First-principles data

compound, symmetry, functional, result
Sc6HfZrO2, Cm, DFT-PBEsol, cell volume V 366.9 Å³; number of formula units Z 2
ordered Ga0.6Al0.4P0.2As0.8, Cm, r²SCAN+D3(BJ)-ATM, cell volume V (20 atoms) 441.0 Å³
CdAuKTe2, P2/c, DFT-PBEsol, cell volume V 334.2 Å³; number of atoms in the cell 10
GaPtSrBa, R3m, WC, "cell volume V (hexagonal axes, 12 atoms) 416.9 Å³; volume per atom 34.75 Å³"